Computed values

Calculations on Fr₂Al₂Sb₂O₇ (P3̄m1, no. 164) with r2SCAN yield an E_form of -2.29 eV/atom.